formula & space group & system & measured & method & result \\
\hline
bismuth(III) selenide & Fddd, #70 & - & Bi2Se3 (R-3m): cohesive energy = 2.62 eV per atom (heats of formation); Bi2Se3 (paraguanajuatite, R-3m): density = 7.68 g/cm³ (single crystal) & r²SCAN+rVV10 & volumetric mass density 7.08 g/cm^3; energy above the convex hull of competing phases 26 meV per atom; cohesive energy E$_c$ 3.05 eV per atom \\
MnNi$_3$Be$_4$ & R-3m, #166 & - & - & r²SCAN+rVV10 & volumetric mass density 6.13 g/cm^3; energy above the convex hull of competing phases 31 meV per atom; cohesive energy E$_c$ 4.58 eV per atom; Fermi-level density of states 0.45 per eV per atom \\
Rb2CN2 & C2/m & - & - & r2SCAN meta-GGA & volumetric mass density 3.39 g/cm^3; energy above the convex hull of competing phases -286 meV per atom; cohesive energy E$_c$ 4.30 eV per atom \\
PtZr$_2$Se$_6$ & R-3, #148 & ISPIN = 1 & - & r2SCAN meta-GGA & volumetric mass density 6.06 g/cm^3; cohesive energy E$_c$ 4.70 eV per atom \\
La$_4$Th & R-3m, #166 & - & - & r²SCAN+rVV10 & volumetric mass density 7.57 g/cm^3; energy above the convex hull of competing phases 18 meV per atom; cohesive energy E$_c$ 4.64 eV per atom; Fermi-level density of states 1.62 per eV per atom \\
RbIr$_2$As$_2$ & I4/mmm, #139 & - & - & r2SCAN meta-GGA & volumetric mass density 9.04 g/cm^3; energy above the convex hull of competing phases -103 meV per atom; cohesive energy E$_c$ 4.69 eV per atom; Fermi-level density of states 0.25 per eV per atom \\
NbBe$_{12}$ & I4/mmm, #139 & - & density = 2.9 g/cm³ (tetragonal) & r2SCAN meta-GGA & volumetric mass density 2.97 g/cm^3; energy above the convex hull of competing phases -6 meV per atom; cohesive energy E$_c$ 4.16 eV per atom; Fermi-level density of states 0.19 per eV per atom \\
BaCa2 & P63/mmc & - & - & r2SCAN meta-GGA & volumetric mass density 2.26 g/cm^3; cohesive energy E$_c$ 2.04 eV per atom \\
K$_2$SnSi & C2/c, #15 & - & - & r2SCAN meta-GGA & volumetric mass density 2.62 g/cm^3; cohesive energy E$_c$ 2.62 eV per atom \\
KCo$_2$Ga$_4$ & I4/mmm, #139 & - & - & r2SCAN meta-GGA & volumetric mass density 5.43 g/cm^3; energy above the convex hull of competing phases 193 meV per atom; cohesive energy E$_c$ 3.11 eV per atom; Fermi-level density of states 0.38 per eV per atom \\
MnPtCl$_6$ & Fm-3m, #225 & - & - & r2SCAN meta-GGA & volumetric mass density 3.47 g/cm^3; energy above the convex hull of competing phases 270 meV per atom; cohesive energy E$_c$ 2.85 eV per atom \\
Rb2SbF5 & Cmcm & - & - & r2SCAN meta-GGA & volumetric mass density 4.32 g/cm^3; energy above the convex hull of competing phases -57 meV per atom; cohesive energy E$_c$ 3.88 eV per atom \\
MnOF & Pmmn, #59 & - & - & r²SCAN+rVV10 & volumetric mass density 4.60 g/cm^3; energy above the convex hull of competing phases 104 meV per atom; cohesive energy E$_c$ 4.79 eV per atom; Fermi-level density of states 0.28 per eV per atom \\
Y2HgF7 & P-1 & - & - & DFT (PBE) & volumetric mass density 5.61 g/cm^3; energy above the convex hull of competing phases 42 meV per atom; cohesive energy E$_c$ 5.16 eV per atom \\
Hf3Sb & Pm-3n & - & Hf3Sb (Fe3P type, I-4): density = 12.37 g/cm³ (X-ray density, X-ray powder diffraction) & DFT (PBE) & volumetric mass density 12.56 g/cm^3; energy above the convex hull of competing phases 128 meV per atom; cohesive energy E$_c$ 5.72 eV per atom; Fermi-level density of states 1.19 per eV per atom \\
Zr$_3$CdAl & Cmcm, #63 & - & - & r2SCAN meta-GGA & volumetric mass density 6.55 g/cm^3; cohesive energy E$_c$ 4.63 eV per atom; Fermi-level density of states 0.762 per eV per atom \\